First-principles data

Within r2SCAN meta-GGA, the Ta5Si3/3C-SiC (001) interface is found to have an interface energy E_int of 1.79 J m-2. monoclinic Y4NBr2Cl3 in C2/m was studied in r2SCAN meta-GGA, where its enthalpy of formation equals -2.02 eV atom⁻¹. hexagonal YSiB in P-6m2 was studied in r2SCAN meta-GGA, where its L* equals 79, its colour parameter a* equals -4, its b* coordinate in CIELAB colour space equals 3 and its chroma (C*_ab) equals 5. Th2Te3O11 in P21/c was studied in r2SCAN meta-GGA, where its effective mass m_n* for electrons 3° away from the a axis equals 1.1 mₑ, its electron effective mass along b equals 1.8 mₑ and its electron effective mass in a direction tilted 3 degrees from the perpendicular to the ab plane equals 8.0 mₑ. Within DFT (PBEsol), triclinic Na2Al4O7 in P-1 is found to have a static dielectric constant ε_0 of 14.4. tetragonal CdHgZn2Te4 in P-4m2 was studied in M11-L, where its electron effective mass m* equals 0.16 mₑ. a NiAl (110)/cubic CdSe (110) stack was studied in r2SCAN+rVV10, where its shortest interfacial contact distance equals 2.40 Å and its interface dipole potential step ΔV equals 0.41 eV. Within r2SCAN with HSE06 band edges, Al(Ge) in orthorhombic Sn3GeO8 in Immm (remark: further charges may be stable) is found to have a zero-phonon transition energy for electron capture by the q = 0 defect of 2.01 eV, a d_FC (electron capture, initial charge state 0) of 1.04 eV, an average vibrational quantum for electron capture by a centre of charge 0 of 56 meV, a lower limit of the Huang-Rhys parameter for electron capture at q = 0 of 18.6, a classical NMP barrier (e⁻ capture, initial charge state 0) of 0.23 eV and a PL peak position for radiative electron capture by the 0 charge state of 0.97 eV. monoclinic Ag2IrGa in P2_1/m (spin-restricted) was studied in r2SCAN meta-GGA, where its volume equals 15.9 Å³ per atom. tetragonal NaBaZr2O6 in P4/mmm was studied in DFT-LDA, where its enthalpy of formation equals -3.20 eV atom⁻¹. Within r2SCAN+rVV10, triclinic C15H11IO2S in P-1 is found to have an unsigned quadrupole coupling constant (QCC) of I of 1804 MHz and a highest pure quadrupole resonance frequency of iodine of 541 MHz. R-3m PtCoO2(0001) on P-3m1 Ge2Sb2Te5(0001) was studied in r2SCAN+rVV10, where its shortest interfacial contact distance equals 2.52 Å and its interface dipole potential step ΔV equals 0.887 eV. tetragonal TbFe2Ge2 in I4/mmm was studied in r2SCAN meta-GGA (remark: 4f levels left out), where its calculated VBM–CBM gap equals 0.00 eV. orthorhombic LaNiGe2 in Cmcm was studied in r2SCAN meta-GGA, where its ρ(300 K) equals 25.0 μΩ-cm. Within WC, hexagonal Mo2Nb3N5 in P-6m2 is found to have an electronic DOS in a window of about ±0.2 eV centered on the Fermi energy of 0.412 states/eV per atom. Within r2SCAN meta-GGA, cubic CmPd3 in Pm-3m is found to have a volume of 17.7 Å³ per atom. MnCo2Pt8 in C2/m was studied in r2SCAN meta-GGA, where its absolute value of the spin moment μ_S at the Mn site (SOC included) equals 4.04 μB, its absolute value of the spin moment μ_S at the Co site (SOC included) equals 2.26 μB, its absolute value of the spin moment μ_S at the Pt site (SOC included) equals 0.26 μB and its total spin moment (SOC included) equals 10.43 μB per formula unit. Electrons as charge carriers in triclinic BaAu2SiSe3S in P1 was studied in r2SCAN + SOC, where its thermoelectric power at 900 K and a carrier density of 1e+18 cm⁻³ equals -492 μV K⁻¹, its thermoelectric power at 900 K and a carrier density of 1e+19 cm⁻³ equals -303 μV K⁻¹ and its thermoelectric power at 900 K and a carrier density of 1e+20 cm⁻³ equals -145 μV K⁻¹. Within HSE06 hybrid DFT, monoclinic Pb8Zr5Ti3O24 in Pm is found to have an enthalpy of formation of -2.46 eV atom⁻¹. Within PET-OMat-S (machine-learned potential), orthorhombic YLuAu6 in Pmm2 is found to have a bulk modulus of 106 GPa. Os on 4H-SiC(0001) was studied in r2SCAN meta-GGA, where its interface energy E_int equals 1.97 J m-2. Within r2SCAN meta-GGA, tetragonal Li2PbGeS4 in I-42m is found to have a 6s orbital population per Pb atom (occupied states) of 1.9, a Pb 6s-band center vs. VBM (occupied states) of -6.83 eV, a 6p orbital population per Pb atom (occupied states) of 1.4, a 4s orbital population per Ge atom (occupied states) of 1.2, a Ge 4s-band center vs. VBM (occupied states) of -9.77 eV and a 4p orbital population per Ge atom (occupied states) of 2.2. A freestanding sheet of monoclinic Zr2TaSnSe8 in Pm (1 monolayer) was studied in HSE06+D3(BJ), where its work function Φ equals 5.44 eV. Si28.4Ca10.9B2.5O32N26.2 glass was studied in r2SCAN+rVV10 (remark: a learned potential made the glass), where its harmonic lattice specific heat C_V at 500 K equals 0.932 kJ/(kg K) and its harmonic lattice specific heat C_V at 600 K equals 0.990 kJ/(kg K). Within r2SCAN meta-GGA, orthorhombic MnFeB3 in Cmcm is found to have a highest phonon frequency ω_max of 897 cm⁻¹, a first moment of the normalized phonon density of states of 460 cm⁻¹, a Debye temp. (from avg. phonon frequency) of 883 K, a largest phonon band gap of 98 cm⁻¹, an E_ZPE of 85.6 meV/atom and a constant-volume specific heat capacity at 298 K of 0.582 kJ/(kg K). CsCl-type InSe was studied in GW (G₀W₀@PBEsol), where its electronic DOS in a window of about ±0.2 eV centered on the Fermi energy equals 0.380 states/eV per atom and its mean Fermi speed equals 7.918 10⁵ m/s. Within r2SCAN meta-GGA, Lu3BiSn4O14 in R-3m is found to have an ab-plane hole mass of 7.6 mₑ and an effective mass of holes in the c direction of 1.0 mₑ. Within r2SCAN meta-GGA, tetragonal MgRh2Sn2 in P4/mbm is found to have an avg. Bader vol. (Mg) of 6.7 Å³, an avg. Bader vol. (Rh) of 21.3 Å³ and an avg. Bader vol. (Sn) of 20.3 Å³. tetragonal AgCuHgSiS4 in I-4 was studied in HSE06 hybrid DFT, where its volume equals 20.9 Å³ per atom. Within r2SCAN meta-GGA, orthorhombic MoRhIr2 in Ama2 is found to have a ρλ along the worst axis of 10.8 ×10⁻¹⁶ Ω m². Within r2SCAN+rVV10, monoclinic C8H14INO2Si in P2_1 is found to have a dE_g/dP of 30.1 meV/GPa, a calculated hydrostatic deformation potential of the gap (dE_g/dlnV) of -0.31 eV, a calculated volume deformation potential of the minimum direct band gap of -0.36 eV and a K of 10.2 GPa. triclinic Ba(AsF6)F in P-1 (at T = 300 K) was studied in r2SCAN meta-GGA, where its cutoff frequency for 50% of the phonon heat transport equals 48 cm⁻¹ and its cutoff frequency for 90% of the phonon heat transport equals 377 cm⁻¹.